[band alignment in G0W0 (on r2SCAN's bands)] praseodymium orthotantalate (PrTaO4) in P21/c, (100) facet (remark: about 1.0 eV more on a face of like energy; 4f levels left out): G0W0 ionization potential of the most stable surface = 7.19 eV, electron affinity χ of the lowest-energy surface from G_0W_0 = 1.59 eV
[band alignment in G0W0 (on r2SCAN's bands)] (10-14) NaSi2(AsO4)3 surface in R-3: G0W0 ionization potential of the most stable surface = 10.04 eV, surface electron affinity from one-shot GW = 2.96 eV
[band alignment in G0W0 (on r2SCAN's bands)] thallium(I) pyrophosphate (Tl4P2O7) in P-3m1, (0001) facet: G0W0 ionization potential of the most stable surface = 6.85 eV, electron affinity χ of the lowest-energy surface from G_0W_0 = 2.32 eV
[band alignment in G0W0 (on r2SCAN's bands)] (001) RbK2NaMg6Sn2O12 surface in Cmcm: G0W0 ionization potential of the most stable surface = 2.90 eV, surface electron affinity from one-shot GW = -3.33 eV
[band alignment in G0W0 (on r2SCAN's bands)] (111) Pr3Si6N11 surface in P4bm (remark: from the mean of two faces 1.3 eV apart; 4f levels left out): G0W0 ionization potential of the most stable surface = 6.12 eV, surface electron affinity from one-shot GW = 1.43 eV
[band alignment in G0W0 (on r2SCAN's bands)] InTaF6 in Fm-3m, (100) surface: G0W0 ionization potential of the most stable surface = 9.23 eV, electron affinity χ of the lowest-energy surface from G_0W_0 = 1.61 eV
[band alignment in G0W0 (on r2SCAN's bands)] (100) BeInAlTe4 surface in I-4: G0W0 ionization potential of the most stable surface = 6.81 eV, electron affinity χ of the lowest-energy surface from G_0W_0 = 4.69 eV